Computed values

Task: estimate the SOGGA result for Mo<sub>2</sub>W<sub>2</sub>Te<sub>5</sub>Se<sub>3</sub> [Pm] (remark: doubtful: it includes the strain energy of another functional's geometry).
Answer: formation energy referenced to the P-6m2 phases of WMoSe<sub>4</sub> and WMoTe<sub>4</sub> 17.05 meV/atom